DFT results

crystal	symmetry	system	functional	remark	result
PbS	Cmcm	at 6 GPa	hybrid DFT (HSE06)	doubtful	extinction coefficient at 589 nm 0.443
CuCd2GaS4	Pmn21	on the lattice of CuCd2GaSe4	DFT-PBEsol	doubtful	extinction coefficient at 589 nm 0.652
W6NiGa	Pm-3	-	DFT (r2SCAN)	doubtful: two programs disagree under PBEsol	extinction coefficient at 589 nm 3.714; extinction coefficient at 193 nm 2.461